{"formula": "hexagonal GaYO3", "sg": "P6_3cm, no. 185", "xc": "HSE06", "calculated widest gap near the Fermi level [eV]": 4.769, "calculated gap between filled and empty levels [eV]": 4.769}
{"formula": "CuAgCrO4", "sg": "I-4", "xc": "vdW-DF2", "volume [Å³/atom]": 16.4}
{"formula": "trigonal ZrHfSe2Te2", "sg": "P-3m1, no. 164", "xc": "r2SCAN+D3(BJ)", "calculated band gap [eV]": 0.00}
{"formula": "triclinic C22H18O2", "sg": "P-1, no. 2", "case": "pressure: 1 GPa", "xc": "SG4", "remark": "doubtful", "hole mass (harmonic mean over directions) [m_e]": 3.487}
{"formula": "rhombohedral LiCoO2(10-14) grown on cubic HfPdSn(100)", "xc": "r2SCAN+rVV10", "work of separation [J/m²]": 1.91, "shortest distance across [Å]": 2.02, "interface dipole [eV]": -0.29}
{"formula": "tetragonal HgAuPd4As", "sg": "P4/mmm, no. 123", "xc": "r2SCAN", "mean Bader charge (Pd) [e]": -0.04, "mean Bader charge (Au) [e]": -0.22, "mean Bader charge (Hg) [e]": 0.18, "mean Bader charge (As) [e]": 0.20}
{"formula": "monoclinic MgAcCsTe3", "sg": "P2_1/m, no. 11", "xc": "r2SCAN+rVV10", "volume [Å³/atom]": 43.6}
{"formula": "film of tetragonal SmSF(001) on cubic CdS(100)", "xc": "r2SCAN+rVV10 with HSE06 band edges", "remark": "4f levels left out", "valence offset (film less substrate) [eV]": -1.44, "conduction offset (film less substrate) [eV]": -1.51}
{"formula": "orthorhombic SrGeOS2", "sg": "P2_12_12_1, no. 19", "xc": "r2SCAN", "mean on site force constant (Sr) [N/m]": 70, "mean on site force constant (Ge) [N/m]": 409, "mean on site force constant (O) [N/m]": 273, "mean on site force constant (S) [N/m]": 126}
{"formula": "tetragonal IrCa2Si2", "sg": "P4/mbm, no. 127", "xc": "r2SCAN", "mean interband ε2 from 800 to 2500 nm": 14}
{"formula": "monoclinic Ag3P11", "sg": "Cm, no. 8", "xc": "HSE06 with spin–orbit coupling", "undoped conductivity over relaxation time (900 K) [×10¹⁸ per Ω m s]": 0.0010}
{"formula": "monoclinic Ir4La8Sr", "sg": "C2/m, no. 12", "case": "193Ir Mössbauer parameters", "xc": "r2SCAN", "mean isomer shift against Ir metal [mm/s]": 3.73}
{"formula": "MgZn3Ga2", "sg": "Immm", "case": "Sn substituting for Mg, 1 in 6", "xc": "r2SCAN", "density of states within about 0.4 eV of the Fermi level [states/eV per atom]": 0.278}
{"formula": "hexagonal ZrRh2Ba3O9", "sg": "P6_3/mmc, no. 194", "xc": "r2SCAN", "plasma frequency [eV]": 0.69, "rms Fermi velocity [×10⁵ m/s]": 1.06, "resistivity times mean free path [×10⁻¹⁶ Ω m²]": 124, "lowest plasma frequency [eV]": 0.52, "highest plasma frequency [eV]": 0.93, "resistivity times mean free path along best axis [×10⁻¹⁶ Ω m²]": 72.9}
{"formula": "monoclinic Fe7Ge3", "sg": "C2/m, no. 12", "xc": "r2SCAN with spin–orbit coupling", "magnetic anisotropy constant [MJ/m³]": 0.41, "magnetic anisotropy energy [meV per magnetic atom]": 0.045, "magnetic anisotropy field [T]": 0.60, "magnetic hardness parameter": 0.42, "bound on the energy product [kJ/m³]": 526, "spin magnetisation [T]": 1.70}
{"formula": "monoclinic Ga10Pb3GeO20", "sg": "C2/m, no. 12", "xc": "r2SCAN", "energy above hull [meV/atom]": 0.0, "cohesive energy [eV/atom]": 4.80, "density [g/cm³]": 6.42, "formation energy with spin-orbit coupling [eV/atom]": -1.902}
{"formula": "amorphous In2O3-Ga2O3-SnO2-ZnO (molar ratio 41.6:18.4:30.4:9.6)", "xc": "r2SCAN", "remark": "a learned potential made the glass", "static dielectric constant": 14.976}
{"formula": "monoclinic SnCdCu2Se2S2", "sg": "C2, no. 5", "case": "F substitutional on S (F_S), growth conditions giving the lowest defect formation energy", "xc": "r2SCAN with HSE06 band edges", "formation energy with Fermi level at valence band top (charge +1) [eV]": 0.56, "formation energy with Fermi level at valence band top (charge -1) [eV]": 2.05}
{"formula": "trigonal Hf4La3RbSb2Te2O24", "sg": "P-3, no. 147", "case": "face: (1 0 4)", "xc": "r2SCAN", "mean surface energy of the equilibrium shape [J/m²]": 0.62, "share of the equilibrium shape on its main form of face [%]": 58, "flatness of the equilibrium shape": 3.43, "elongation of the equilibrium shape": 1, "sphericity of the equilibrium shape": 0.70, "formation energy of a 5 nm particle [eV per atom]": -2.609}
{"formula": "tetragonal AlGaNi2Co2Fe2", "sg": "P-4m2, no. 115", "xc": "r2SCAN", "wavelength (dip in reflectance) [nm]": 540, "reflectance (dip in reflectance) [%]": 46}
{"formula": "cubic AcSrB12", "sg": "Fm-3m, no. 225", "xc": "r2SCAN", "nearest neighbours (B–B) [Å]": 1.69, "nearest neighbours (Ac–B) [Å]": 3.08, "nearest neighbours (Sr–B) [Å]": 3.08}
{"formula": "cubic V3Sb(111) grown on zircon-type TbVO4(100)", "xc": "r2SCAN+rVV10", "remark": "this method failed a lab check: work of separation", "work of separation [J/m²]": 2.23}
{"formula": "orthorhombic Al2Ga3P3S3", "sg": "Pmm2, no. 25", "case": "P on the S site (P_S), Wyckoff position 2h (0.5, 0.34, 0.73)", "xc": "r2SCAN with HSE06 band edges", "remark": "further charges may be stable", "zero phonon line (electron capture at charge 0) [eV]": 1.71, "relaxation energy (electron capture at charge 0) [eV]": 0.41, "mean phonon energy (electron capture at charge 0) [meV]": 32, "lower bound on the Huang Rhys factor (electron capture at charge 0)": 13.0, "classical barrier to nonradiative capture (electron capture at charge 0) [eV]": 1.03, "emission peak if radiative (electron capture at charge 0) [eV]": 1.30}
{"formula": "orthorhombic Pb3TeO4I2 (010) surface", "sg": "Amm2, no. 38", "case": "5.7 Å thick film", "xc": "HISS+SOC", "calculated band gap [eV]": 2.97}